Simulation summary

Task: estimate the DFT (r2SCAN) result for Zn₂AgLa₃(001) [P4/mmm] (La-terminated, with Zn, La and Zn beneath and, on the other side, Ag-terminated, with La beneath).
Answer: averaged surface energy E_surf 0.99 J/m^2 and average tensile surface stress (τ11 + τ22)/2 0.8 N/m

Q: What does r²SCAN+rVV10 give for AlGaSb₂(100) [P-4m2] (GaSb-terminated, with AlSb beneath and, on the other side, AlSb-terminated, with GaSb beneath)?
A: The averaged surface energy E_surf is 0.73 J/m^2 and the average tensile surface stress (τ11 + τ22)/2 is 0.5 N/m.

Task: estimate the DFT (r2SCAN) result for the (100) surface of MgHf3N4 [Pm-3m] (ending in Hf2N2 over MgHfN2 and, on the other side, ending in MgHfN2 over Hf2N2).
Answer: averaged surface energy E_surf 1.61 J/m^2 and average tensile surface stress (τ11 + τ22)/2 4.1 N/m

Task: estimate the DFT (r2SCAN) result for Mg₂B₂₄C(100) [P-4n2] (terminated by 2 B, with 2 B and B beneath and, on the other side, Mg₂C-terminated, with 2 B beneath).
Answer: averaged surface energy E_surf 2.94 J/m^2, energy of occupied surface states above the valence band maximum 0.65 eV, depth of empty surface states below the conduction band minimum 1.70 eV and average tensile surface stress (τ11 + τ22)/2 -0.4 N/m

Task: estimate the DFT (r2SCAN) result for InCuY(11-21) [P-62m] (terminated by 2 Cu, with 2 Y beneath and, on the other side, CuIn-terminated, with Y beneath).
Answer: averaged surface energy E_surf 1.19 J/m^2 and average tensile surface stress (τ11 + τ22)/2 1.1 N/m

Task: estimate the DFT (r2SCAN) result for the (001) surface of L10 CoNi [P4/mmm] (ending in Co over Ni and, on the other side, ending in Ni over Co).
Answer: averaged surface energy E_surf 2.66 J/m^2 and average tensile surface stress (τ11 + τ22)/2 0.4 N/m

Task: estimate the DFT (r2SCAN) result for skutterudite CoP₃(100) (P-terminated, with P and Co beneath and, on the other side, P-terminated, with Co beneath).
Answer: averaged surface energy E_surf 1.49 J/m^2 and average tensile surface stress (τ11 + τ22)/2 -1.1 N/m

Q: What does DFT (r2SCAN) give for Pt₂CaSi₂(001) [P4/nmm] (Ca-terminated, with Pt beneath and, on the other side, Si-terminated, with 2 Pt beneath)?
A: The averaged surface energy E_surf is 1.32 J/m^2 and the average tensile surface stress (τ11 + τ22)/2 is -0.5 N/m.

Task: estimate the r²SCAN+rVV10 result for ZnCdTe₂(100) [P-4m2] (CdTe-terminated, with ZnTe beneath and, on the other side, ZnTe-terminated, with CdTe beneath).
Answer: averaged surface energy E_surf 0.39 J/m^2 and average tensile surface stress (τ11 + τ22)/2 0.3 N/m

Task: estimate the DFT (r2SCAN) result for the (100) surface of AgCu3V4O12 [Im-3] (ending in 4 O over 4 V and, on the other side, ending in AgCu3O4 over 4 O).
Answer: averaged surface energy E_surf 1.01 J/m^2 and average tensile surface stress (τ11 + τ22)/2 -0.8 N/m

Q: What does DFT (r2SCAN) give for the (10-2) surface of Mo2S3 [P21/m] (ending in S (out of MoS) over Mo and S and, on the other side, ending in S over Mo (out of MoS) and S)?
A: The averaged surface energy E_surf is 0.66 J/m^2 and the average tensile surface stress (τ11 + τ22)/2 is 0.2 N/m.

Q: What does DFT (r2SCAN) give for Zn₃Ni₂Sc₃(11-21) [P-62m] (Zn-terminated, with 2 Ni beneath and, on the other side, Sc-terminated, with 2 Zn beneath)?
A: The averaged surface energy E_surf is 1.38 J/m^2 and the average tensile surface stress (τ11 + τ22)/2 is 0.3 N/m.

Task: estimate the DFT (r2SCAN) result for NiTi₃Hf₃Sb₂(11-20) [P-62m] (terminated by 2 Ti, with NiSb₂ beneath and, on the other side, Ti-terminated, with 2 Hf beneath).
Answer: averaged surface energy E_surf 1.66 J/m^2 and average tensile surface stress (τ11 + τ22)/2 0.1 N/m

Q: What does DFT (r2SCAN) give for IrTbSi(100) [Pnma] (terminated by 2 Tb, with Ir beneath and, on the other side, Ir-terminated, with Si beneath)?
A: The averaged surface energy E_surf is 1.83 J/m^2 and the average tensile surface stress (τ11 + τ22)/2 is 2.3 N/m.

Q: What does r²SCAN+U give for huntite-type CeSc₃B₄O₁₂(10-11) (terminated by 2 O, with Sc beneath and, on the other side, O-terminated, with O and B beneath)?
A: The averaged surface energy E_surf is 0.91 J/m^2, the energy of occupied surface states above the valence band maximum is 0.18 eV and the average tensile surface stress (τ11 + τ22)/2 is 1.3 N/m.

Q: What does r²SCAN+rVV10 give for AlIn₃Sb₄(101) [I-42m] (In-terminated, with Sb beneath and, on the other side, Sb-terminated, with In beneath)?
A: The averaged surface energy E_surf is 0.83 J/m^2 and the average tensile surface stress (τ11 + τ22)/2 is 1.6 N/m.